{"formula": "Chinese blue (CuBaSi₄O₁₀)", "xc": "DFT-r2SCAN", "magnetic moment [μB per formula unit]": 1.00}
{"formula": "Fe₄YbGe₂", "sg": "P4₂/mnm, no. 136", "xc": "DFT-PBEsol", "magnetic moment [μB per formula unit]": 4.34}
{"formula": "NiCdMgO₄", "sg": "Imma, no. 74", "xc": "DFT-r2SCAN", "magnetic moment [μB per formula unit]": 0.00}
{"formula": "Au₉MnTaHf", "sg": "I4/mmm, no. 139", "xc": "N12", "remark": "another spin order may be lower", "magnetic moment [μB per formula unit]": 4.31}
{"formula": "Sn₂PtNi", "sg": "P3̄m1, no. 164", "xc": "DFT-r2SCAN", "magnetic moment [μB per formula unit]": 0.00}
{"formula": "Mn₄ZrTa", "sg": "F4̄3m, no. 216", "xc": "AM05", "remark": "another spin order may be lower", "magnetic moment [μB per formula unit]": 2.74}
{"formula": "ReSnTe₄", "sg": "C2/m, no. 12", "xc": "DFT-PBEsol", "remark": "another spin order may be lower", "magnetic moment [μB per formula unit]": 0.90}
{"formula": "AuCu₃Pd₁₂", "sg": "P4/mmm, no. 123", "xc": "DFT-r2SCAN", "magnetic moment [μB per formula unit]": 0.00}
{"formula": "GaAcN", "sg": "P4/nmm, no. 129", "xc": "r²SCAN+rVV10", "magnetic moment [μB per formula unit]": 0.00}
{"formula": "Ni₄Fe₅Mn", "sg": "P4mm, no. 99", "xc": "DFT-HSE06", "remark": "another spin order may be lower", "magnetic moment [μB per formula unit]": 20.80}
{"formula": "Y₃BaSi₂", "sg": "Imm2, no. 44", "xc": "DFT-r2SCAN", "remark": "the magnetic order is undecided", "magnetic moment [μB per formula unit]": 1.18}
{"formula": "VIn₂F₆", "sg": "P2₁/c, no. 14", "xc": "r²SCAN+U", "magnetic moment [μB per formula unit]": 0.00}
{"formula": "Ga₂CoY", "sg": "Cmcm, no. 63", "xc": "DFT-r2SCAN", "magnetic moment [μB per formula unit]": 0.00}
{"formula": "Sc₄La₄PSe₁₀Br", "sg": "P1, no. 1", "xc": "DFT-r2SCAN", "magnetic moment [μB per formula unit]": 0.00}
{"formula": "CuNCl", "sg": "C2/m, no. 12", "xc": "r²SCAN+D3", "magnetic moment [μB per formula unit]": 0.00}
{"formula": "CrCoSb", "sg": "Pnma, no. 62", "xc": "DFT-HSE06", "remark": "doubtful: it relaxed to a cell whose proportions differ from the given one's by over 8%; another spin order may be lower", "magnetic moment [μB per formula unit]": 1.97}
{"formula": "Ni₅Pt₃", "sg": "P4/mmm, no. 123", "xc": "BEEF-vdW", "magnetic moment [μB per formula unit]": 4.42}
{"formula": "Ni₄Pt₄CoFe", "sg": "P4mm, no. 99", "xc": "DFT-r2SCAN", "remark": "another spin order may be lower", "magnetic moment [μB per formula unit]": 10.12}
{"formula": "GaMoF₆", "sg": "Fm3̄m, no. 225", "xc": "TASK", "remark": "another spin order may be lower", "magnetic moment [μB per formula unit]": 3.00}
{"formula": "GaTa₄C₃", "sg": "P3m1, no. 156", "xc": "DFT-r2SCAN", "magnetic moment [μB per formula unit]": 0.00}
{"formula": "Ho2Rh3Si5", "sg": "Ibam", "xc": "DFT-r2SCAN", "remark": "4f moments left out", "magnetic moment [μB per formula unit]": 0.00}
{"formula": "GaSc₁₅Zn₇RaO₃₂", "sg": "Cm, no. 8", "xc": "r²SCANh", "magnetic moment [μB per formula unit]": 0.00}
{"formula": "PtTi₂H₂", "sg": "I4/mmm, no. 139", "xc": "DFT-r2SCAN", "remark": "the magnetic order is undecided", "magnetic moment [μB per formula unit]": 0.54}
{"formula": "Cs3Cu2I5", "sg": "Pnma", "xc": "r²SCAN+rVV10", "magnetic moment [μB per formula unit]": 0.00}